Computed values

the (301) Au8Ga surface [I4/mmm, tetragonal] (slab: large) was studied in r2SCAN, where its adsorption energy of COOH by r2SCAN equals -0.54 eV, its adsorption energy of HCOO by r2SCAN equals -1.08 eV and its adsorption energy of COOH less that of HCOO by r2SCAN equals 0.533 eV.